When ZrWMoO8 (zirconium tungsten molybdate) in P3m1, #156 is calculated with r²SCAN and r²SCAN+rVV10 (remark: signs depend on the cell's orientation), the electro-optic tensor element r22 is 0.69 pm/V, the electro-optic tensor element r51 is 0.66 pm/V, the electro-optic tensor element r13 is 0.23 pm/V and the electro-optic tensor element r33 is -0.22 pm/V. We ran r²SCAN on orthorhombic zinc silicon nitride (remark: signs depend on the cell's orientation) and found that its electro-optic tensor element r13 is -0.26 pm/V, its electro-optic tensor element r42 is 0.24 pm/V, its electro-optic tensor element r23 is -0.06 pm/V, its electro-optic tensor element r51 is -0.01 pm/V and its electro-optic tensor element r33 is 0.00 pm/V. When Cu2CdSiSeS3 in Cm, #8 is calculated with r²SCAN (remark: signs depend on the cell's orientation), the electro-optic tensor element r53 is -0.27 pm/V, the electro-optic tensor element r31 is -0.26 pm/V, the electro-optic tensor element r62 is -0.09 pm/V and the electro-optic tensor element r21 is -0.05 pm/V. We ran r²SCAN on GaAl3N4 in Pmn21 (remark: signs depend on the cell's orientation) and found that its electro-optic tensor element r33 is 1.78 pm/V, its electro-optic tensor element r23 is -0.64 pm/V, its electro-optic tensor element r13 is -0.63 pm/V, its electro-optic tensor element r42 is -0.39 pm/V and its electro-optic tensor element r51 is -0.38 pm/V. When YAgSe2 in P-42_1m, #113 is calculated with r²SCAN (remark: signs depend on the cell's orientation), the electro-optic tensor element r41 is -0.15 pm/V and the electro-optic tensor element r63 is -0.05 pm/V. We ran r²SCAN on LaScGe2O7 in C2 (remark: signs depend on the cell's orientation) and found that its electro-optic tensor element r63 is 0.41 pm/V and its electro-optic tensor element r22 is -0.39 pm/V. We ran r²SCAN on InAl2N3 in Cc, #9 (remark: signs depend on the cell's orientation) and found that its electro-optic tensor element r33 is -1.19 pm/V, its electro-optic tensor element r11 is 0.56 pm/V, its electro-optic tensor element r62 is -0.50 pm/V, its electro-optic tensor element r21 is -0.50 pm/V, its electro-optic tensor element r23 is 0.30 pm/V and its electro-optic tensor element r13 is 0.29 pm/V. When Ge3SiO8 in P3221 is calculated with r²SCAN (remark: signs depend on the cell's orientation), the electro-optic tensor element r11 is 0.82 pm/V and the electro-optic tensor element r41 is -0.15 pm/V. We ran r²SCAN on CaO2 (calcium peroxide) in Pna2_1, #33 (remark: signs depend on the cell's orientation) and found that its electro-optic tensor element r33 is -2.74 pm/V, its electro-optic tensor element r23 is -1.18 pm/V, its electro-optic tensor element r13 is -1.06 pm/V, its electro-optic tensor element r42 is -0.40 pm/V and its electro-optic tensor element r51 is -0.32 pm/V. We ran r²SCAN on La3Ga5SiO14 (langasite) in P3, #143 (remark: signs depend on the cell's orientation) and found that its electro-optic tensor element r13 is 6.59 pm/V, its electro-optic tensor element r33 is 5.64 pm/V, its electro-optic tensor element r11 is 3.34 pm/V, its electro-optic tensor element r41 is -1.68 pm/V, its electro-optic tensor element r22 is 1.47 pm/V and its electro-optic tensor element r51 is 0.42 pm/V. When BaGa2GeS6 (BGGS) in P1, #1 is calculated with r²SCAN (remark: signs depend on the cell's orientation), the electro-optic tensor element r11 is 2.87 pm/V, the electro-optic tensor element r33 is 2.56 pm/V, the electro-optic tensor element r22 is 2.29 pm/V, the electro-optic tensor element r43 is -2.22 pm/V, the electro-optic tensor element r21 is -2.07 pm/V and the electro-optic tensor element r12 is 2.03 pm/V. We ran r²SCAN and r²SCAN+rVV10 on MoO2F2 (molybdenum difluoride dioxide) in Pmc2_1, #26 (remark: signs depend on the cell's orientation) and found that its electro-optic tensor element r33 is 16.4 pm/V, its electro-optic tensor element r13 is 1.74 pm/V, its electro-optic tensor element r23 is -0.78 pm/V, its electro-optic tensor element r51 is 0.58 pm/V and its electro-optic tensor element r42 is -0.04 pm/V. We ran r²SCAN on IrPS in P213 (remark: signs depend on the cell's orientation) and found that its electro-optic tensor element r41 is -0.01 pm/V. When SiSe2 in I-42d is calculated with r²SCAN and r²SCAN+rVV10 (remark: signs depend on the cell's orientation), the electro-optic tensor element r41 is -3.51 pm/V and the electro-optic tensor element r63 is -3.11 pm/V. When tetragonal lead titanate is calculated with r²SCAN (remark: signs depend on the cell's orientation), the electro-optic tensor element r51 is 15.4 pm/V, the electro-optic tensor element r13 is 7.83 pm/V and the electro-optic tensor element r33 is 2.78 pm/V. We ran r²SCAN on AgBiMo2O8 in I-4, #82 (remark: signs depend on the cell's orientation) and found that its electro-optic tensor element r51 is 7.43 pm/V, its electro-optic tensor element r63 is -5.76 pm/V, its electro-optic tensor element r41 is -4.36 pm/V and its electro-optic tensor element r13 is 3.51 pm/V. We ran r²SCAN and r²SCAN+rVV10 on ZnInGaTe2Se2 in P1, #1 (remark: signs depend on the cell's orientation) and found that its electro-optic tensor element r52 is -4.66 pm/V, its electro-optic tensor element r41 is -4.61 pm/V, its electro-optic tensor element r63 is -4.28 pm/V, its electro-optic tensor element r43 is -1.03 pm/V, its electro-optic tensor element r22 is -0.79 pm/V and its electro-optic tensor element r32 is -0.69 pm/V. When HgCd3Te4 in I-42m, #121 is calculated with r²SCAN and r²SCAN+rVV10 (remark: signs depend on the cell's orientation), the electro-optic tensor element r63 is 9.00 pm/V and the electro-optic tensor element r41 is 8.86 pm/V. We ran r²SCAN on Ba3SrMg4F16 in Cm (remark: signs depend on the cell's orientation) and found that its electro-optic tensor element r53 is -0.23 pm/V, its electro-optic tensor element r51 is 0.15 pm/V, its electro-optic tensor element r21 is 0.13 pm/V and its electro-optic tensor element r42 is -0.05 pm/V. We ran r²SCAN on Zn3BeS4 in R3m, #160 (remark: signs depend on the cell's orientation) and found that its electro-optic tensor element r33 is 1.47 pm/V, its electro-optic tensor element r22 is 0.90 pm/V, its electro-optic tensor element r51 is -0.65 pm/V and its electro-optic tensor element r13 is -0.62 pm/V. We ran r²SCAN on YNiSb in F-43m, #216 (remark: signs depend on the cell's orientation) and found that its electro-optic tensor element r41 is 2.11 pm/V. We ran r²SCAN on GaAlN2 in P3m1, #156 (remark: signs depend on the cell's orientation) and found that its electro-optic tensor element r33 is 1.37 pm/V, its electro-optic tensor element r13 is -0.52 pm/V, its electro-optic tensor element r51 is -0.34 pm/V and its electro-optic tensor element r22 is -0.29 pm/V. We ran r²SCAN on ScGa3N4 in Cm, #8 (remark: signs depend on the cell's orientation) and found that its electro-optic tensor element r23 is -1.54 pm/V, its electro-optic tensor element r42 is -1.43 pm/V, its electro-optic tensor element r13 is 0.93 pm/V, its electro-optic tensor element r51 is 0.87 pm/V, its electro-optic tensor element r53 is -0.67 pm/V and its electro-optic tensor element r31 is -0.58 pm/V. We ran r²SCAN on SbO2 (antimony tetroxide) in Pna2_1, #33 (remark: signs depend on the cell's orientation) and found that its electro-optic tensor element r51 is -1.76 pm/V, its electro-optic tensor element r23 is 1.27 pm/V, its electro-optic tensor element r33 is 1.05 pm/V, its electro-optic tensor element r42 is 0.38 pm/V and its electro-optic tensor element r13 is -0.13 pm/V.